- CrInSbF6 (No. 1): r2SCAN+U+rVV10 hole mass within layers 4.5 m_e, hole density of states mass 2.8 m_e, effective density of valence states at 300 K 1.1e+20 per cm³, distance to the next valence band of its spin 0.47 eV, distance to the valence top of the other spin 0.72 eV
- MnH10C8O12 (No. 2): r2SCAN+U+rVV10 hole mass within layers 8.0 m_e, hole density of states mass 6.1 m_e, effective density of valence states at 300 K 3.8e+20 per cm³, distance to the next valence band of its spin 0.19 eV, distance to the valence top of the other spin 0.35 eV